First-principles data

1. SrCrF5 (C2/c): r²SCAN+U modulus of elasticity in shear 27 GPa, Young's modulus E 71 GPa
2. tetragonal MnPdZn₂ (I4/mmm, No. 139): r2SCAN ρλ product along the least favorable axis 15.9 ×10⁻¹⁶ Ω m²
3. monoclinic HfSe₃Tl₂ (P2₁/m, No. 11), Se on the Tl site (SeTl), 2e site at (0.06, 0.25, 0.16), most favorable growth conditions for the defect: r²SCAN+rVV10 with HSE06 band edges defect formation energy at mid-gap 0.38 eV
4. chalcopyrite Ga2AsP (I-42d), Ga 2p3/2 core level: HSE06 EB measured from E_VBM 1113.59 eV